Task: estimate the r²SCAN+rVV10 result for Sr2CaSnS4 [No. 10].
Answer: linear pressure coefficient of E_g -99.4 meV/GPa, theoretical V(dE_g/dV) 5.76 eV, theoretical volume deformation potential of the minimum direct band gap 1.32 eV and bulk modulus 58.0 GPa

Q: What does r²SCAN+rVV10 give for K2NbCl6 (potassium hexachloroniobate(IV)) [No. 128]?
A: The linear pressure coefficient of E_g is -28.3 meV/GPa, the theoretical V(dE_g/dV) is 0.53 eV, the theoretical volume deformation potential of the minimum direct band gap is 0.53 eV, the normalized volume derivative of the magnetic moment, (V/M)(dM/dV) is 0.02 and the bulk modulus is 18.7 GPa.

Task: estimate the r²SCAN result for mitscherlichite (K2CuCl4·2H2O).
Answer: linear pressure coefficient of E_g -31.8 meV/GPa, theoretical V(dE_g/dV) 0.69 eV, theoretical volume deformation potential of the minimum direct band gap 2.14 eV, normalized volume derivative of the magnetic moment, (V/M)(dM/dV) 0.03 and bulk modulus 21.7 GPa

Task: estimate the r²SCAN result for Er2Cu2O5 [Pna21] (remark: 4f levels left out; 4f moments left out).
Answer: linear pressure coefficient of E_g 4.4 meV/GPa, theoretical V(dE_g/dV) -0.61 eV, theoretical volume deformation potential of the minimum direct band gap -0.48 eV, normalized volume derivative of the magnetic moment, (V/M)(dM/dV) 0.08 and bulk modulus 137 GPa

Q: What does r²SCAN+U give for TiV3O8 [No. 1]?
A: The linear pressure coefficient of E_g is -30.1 meV/GPa, the theoretical V(dE_g/dV) is 5.02 eV, the theoretical volume deformation potential of the minimum direct band gap is 3.45 eV, the normalized volume derivative of the magnetic moment, (V/M)(dM/dV) is 0.35 and the bulk modulus is 167 GPa.

Task: estimate the r²SCAN+rVV10 result for Na2SiO2(OH)2·4H2O [P-1].
Answer: linear pressure coefficient of E_g 133 meV/GPa, theoretical V(dE_g/dV) -4.98 eV, theoretical volume deformation potential of the minimum direct band gap -4.95 eV and bulk modulus 37.3 GPa

Task: estimate the r²SCAN result for CaBePF [No. 129].
Answer: linear pressure coefficient of E_g -8.3 meV/GPa, theoretical V(dE_g/dV) 0.66 eV, theoretical volume deformation potential of the minimum direct band gap 0.66 eV and bulk modulus 79.7 GPa

Q: What does r²SCAN+U give for K2NaMoF6 [Fm-3m]?
A: The linear pressure coefficient of E_g is 53.8 meV/GPa, the theoretical V(dE_g/dV) is -2.58 eV, the theoretical volume deformation potential of the minimum direct band gap is -3.15 eV, the normalized volume derivative of the magnetic moment, (V/M)(dM/dV) is 0.02 and the bulk modulus is 48.1 GPa.

Q: What does r²SCAN give for Y4C3 [No. 220]?
A: The linear pressure coefficient of E_g is -44.1 meV/GPa, the theoretical V(dE_g/dV) is 3.61 eV, the theoretical volume deformation potential of the minimum direct band gap is 3.61 eV and the bulk modulus is 81.8 GPa.

Q: What does r²SCAN+rVV10 give for Rb3CuCl5 [No. 72]?
A: The linear pressure coefficient of E_g is -89.0 meV/GPa, the theoretical V(dE_g/dV) is 1.47 eV, the theoretical volume deformation potential of the minimum direct band gap is 1.42 eV, the normalized volume derivative of the magnetic moment, (V/M)(dM/dV) is 0.03 and the bulk modulus is 16.5 GPa.

Q: What does r²SCAN+rVV10 give for hcp xenon [No. 194]?
A: The linear pressure coefficient of E_g is 124 meV/GPa, the theoretical V(dE_g/dV) is -0.52 eV, the theoretical volume deformation potential of the minimum direct band gap is -0.52 eV and the bulk modulus is 4.2 GPa.
Experiment gives Xe (fcc, Fm-3m) a bulk modulus of 3.6 GPa.

Q: What does r²SCAN+U give for V4O7F5 [No. 1]?
A: The linear pressure coefficient of E_g is -29.4 meV/GPa, the theoretical V(dE_g/dV) is 0.88 eV, the theoretical volume deformation potential of the minimum direct band gap is 0.76 eV, the normalized volume derivative of the magnetic moment, (V/M)(dM/dV) is 0.09 and the bulk modulus is 30.0 GPa.

Task: estimate the r²SCAN+rVV10 result for LiZnPSe4 [I-4].
Answer: linear pressure coefficient of E_g -62.7 meV/GPa, theoretical V(dE_g/dV) 1.86 eV, theoretical volume deformation potential of the minimum direct band gap 1.12 eV and bulk modulus 29.6 GPa

Task: estimate the r²SCAN result for KCrP2S7 [C2].
Answer: linear pressure coefficient of E_g 6.6 meV/GPa, theoretical V(dE_g/dV) -0.12 eV, theoretical volume deformation potential of the minimum direct band gap 0.32 eV, normalized volume derivative of the magnetic moment, (V/M)(dM/dV) 0.09 and bulk modulus 18.2 GPa

Q: What does r²SCAN give for La4O4SeS2 [No. 38]?
A: The linear pressure coefficient of E_g is 13.3 meV/GPa, the theoretical V(dE_g/dV) is -1.11 eV, the theoretical volume deformation potential of the minimum direct band gap is -1.11 eV and the bulk modulus is 82.9 GPa.

Task: estimate the r²SCAN result for LiP (lithium monophosphide) [No. 14].
Answer: linear pressure coefficient of E_g -40.9 meV/GPa, theoretical V(dE_g/dV) 1.74 eV, theoretical volume deformation potential of the minimum direct band gap 0.94 eV and bulk modulus 42.4 GPa